{"compound": "Sr4Co3C5", "space_group": "P-1", "method": "r²SCAN", "antiferromagnetic transition temperature [K]": 186, "magnetic ordering temperature in the mean-field approximation [K]": 788, "paramagnetic Curie temperature θp [K]": 200, "magnon energy bandwidth [meV]": 577, "max. magnon speed [km s⁻¹]": 45, "slowest magnon speed [km s⁻¹]": 13}
{"compound": "Cs3MoBr6", "space_group": "P21/c", "method": "r²SCAN+U+rVV10", "antiferromagnetic transition temperature [K]": 0.89, "magnetic ordering temperature in the mean-field approximation [K]": 1.3, "paramagnetic Curie temperature θp [K]": -1.9, "magnon energy bandwidth [meV]": 0.27}
{"compound": "MnTiS4", "space_group": "P2/m", "method": "r²SCAN+rVV10", "antiferromagnetic transition temperature [K]": 62, "magnetic ordering temperature in the mean-field approximation [K]": 117, "paramagnetic Curie temperature θp [K]": -14, "magnon energy bandwidth [meV]": 41, "max. magnon speed [km s⁻¹]": 9.3, "slowest magnon speed [km s⁻¹]": 2.3}
{"compound": "TlLa2FeO6", "space_group": "P2_1/c", "method": "r²SCAN", "antiferromagnetic transition temperature [K]": 53, "magnetic ordering temperature in the mean-field approximation [K]": 98, "paramagnetic Curie temperature θp [K]": -195, "magnon energy bandwidth [meV]": 17, "max. magnon speed [km s⁻¹]": 11}